First-principles data

With PBEsol+DMFT, we obtain for MoRu3Al2 in Cmmm a Sommerfeld coefficient γ of 5.292 mJ/(mol K²). Calculations on NbPt2 in I4/mmm with PBEsol+DMFT yield a Sommerfeld coefficient γ of 3.834 mJ/(mol K²). Calculations on Zr2PdSb3 in P-4m2 ((001)-plane biaxial strain: +1.5%) with PBEsol+DMFT yield a Sommerfeld coefficient γ of 6.780 mJ/(mol K²). With PBEsol+DMFT, we obtain for Zr3Ti3AgIn in R3 a Sommerfeld coefficient γ of 25.280 mJ/(mol K²). With PBEsol+DMFT, we obtain for a 2D form of Ni3GeTe2 a Sommerfeld coefficient γ of 9.132 mJ/(mol K²). With PBEsol+DMFT, we obtain for CaPdF5 in Immm a Sommerfeld coefficient γ of 22.442 mJ/(mol K²). With PBEsol+DMFT, we obtain for PtNiSn2 in P4mm a Sommerfeld coefficient γ of 3.844 mJ/(mol K²). With PBEsol+DMFT, we obtain for CaNi3 in R-3m a Sommerfeld coefficient γ of 19.012 mJ/(mol K²). With PBEsol+DMFT, we obtain for LaY2Co4Ga2 in C2/m ([001] axis strained by +2.25%, remaining dimensions unchanged) a Sommerfeld coefficient γ of 39.384 mJ/(mol K²). Calculations on CoNi in P-6m2 with PBEsol+DMFT yield a Sommerfeld coefficient γ of 37.30 mJ/(mol K²). Calculations on BaSrCuO2Se in I4/mmm ((001)-plane biaxial strain: +1%) with PBEsol+DMFT yield a Sommerfeld coefficient γ of 4.932 mJ/(mol K²). With PBEsol+DMFT, we obtain for CrV2WN4 in P3m1 (P3m1 site ordering, fraction of unlike pairs = 9%) a Sommerfeld coefficient γ of 19.536 mJ/(mol K²). Calculations on Fe2CoAlC in P4/mmm (at 6 GPa) with PBEsol+DMFT yield a Sommerfeld coefficient γ of 26.710 mJ/(mol K²). With PBEsol+DMFT, we obtain for Ru2PtMn in Pmmm a Sommerfeld coefficient γ of 20.828 mJ/(mol K²). Calculations on the YNbSn (100) surface in P4/nmm (film thickness 4.2 Å) with PBEsol+DMFT yield a Sommerfeld coefficient γ of 12.081 mJ/(mol K²). Calculations on MoPt2Au2 in P-3m1 with PBEsol+DMFT yield a Sommerfeld coefficient γ of 11.605 mJ/(mol K²).